Compound  Space group  Method  Result
monoclinic O6PbSr2Zr  P21/c, #14  r²SCAN  crystallographic density Dx 6.606 g/cm3; average nearest-neighbor distance 2.187 Å; a-axis lattice constant 5.837 Å; cell length b 5.919 Å; lattice constant c 10.14 Å; β (conventional cell) 125.1 °
CaSn4Te5  P4/mmm  r²SCAN+rVV10  crystallographic density Dx 6.00 g/cm3; energy relative to the most stable decomposition products 7 meV/atom; energy of cohesion 3.47 eV per atom; N(EF) 0.00 per eV per atom